DFT results

- γ-TiCu: EAM (force field) volume of the unit cell (4 atoms) 59.39 Å³
- rhombohedral barium titanium oxide: revPBE unit cell volume (hexagonal axes) 207.8 Å³, number of formula units Z 3
- MnPd₈Au₂ in C2/m: r2SCAN cell volume (22 atoms) 338.4 Å³
- indium(III) phosphate in P6₂22: HSE06 conventional cell volume (Z = 3) 326.1 Å³
- chalcopyrite silver aluminum disulfide in I-42d: B1WC volume of the conventional unit cell (Z = 4) 330.1 Å³
- Na2Li2Ca4SbAsP2 in Pm: PET-MAD-S 1.6 (machine-learned potential) cell volume V (12 atoms) 316.9 Å³
- Sn₂SSe₃ in P-3m1: PBE+D3(BJ) unit cell volume 297.4 Å³, number of atoms in the cell 12, volume per atom 24.78 Å³
- TaRh in Pmma: r²SCAN+rVV10 unit-cell volume 62.32 Å³, number of atoms in the cell 4
- BiSbTe₃ in Immm: SevenNet-l3i5 (machine-learned potential) unit-cell volume (Z = 4) 672.9 Å³, volume per atom 33.65 Å³
- KCu2IBr2 in P21/m: r²SCAN+rVV10 volume of the conventional unit cell 326.2 Å³, number of atoms in the cell 12
- apatite-type Ba₂La₃Si₃O₁₂F: r2SCAN volume of the unit cell 632.5 Å³, number of formula units Z 2, volume per atom 15.06 Å³
- aluminium in C2/m: PBE unit cell volume (2 atoms) 32.96 Å³, volume per atom 16.48 Å³
- Hf2Si2TeSe in P4mm: r²SCAN+rVV10 cell volume 121.0 Å³, number of formula units Z 1
- RbK₄Bi₂ in R-3m: r²SCAN+rVV10 unit cell volume (hexagonal axes, Z = 6) 1857 Å³
- Sn3Si3N8 in Pm: LDA cell volume 182.3 Å³, number of formula units Z 1
- Zr₂PdSe₆ in C2/m: PET-OMAD-S (machine-learned potential) cell volume V (18 atoms) 377.8 Å³
- Ni₃AlO₆ in P-3m1: r2SCAN cell volume V (40 atoms) 391.6 Å³
- Mg₃ZnSTe₃ in Pmm2: SevenNet-0 (machine-learned potential) volume of the unit cell (8 atoms) 239.7 Å³
- Li₂SnSe₃ in Cmc2₁: r²SCAN+rVV10 volume of the unit cell 605.3 Å³, number of atoms in the cell 24
- TiCrSe₂ in P-31m: TM (remark: doubtful) unit cell volume (12 atoms) 209.2 Å³, volume per atom 17.44 Å³
- TaNbO₅ in P2/m: r2SCAN volume of the conventional unit cell (Z = 2) 193.2 Å³, volume per atom 13.80 Å³
- BaZnGa₃ in I4mm: LDA volume of the unit cell 206.4 Å³, number of atoms in the cell 10
- zinc manganese oxide in I4₁/amd: AM05 unit cell volume (Z = 4) 297.9 Å³
- Cd3HgBe2Te6 in P3m1: PBEsol conventional cell volume 360.7 Å³, number of atoms in the cell 12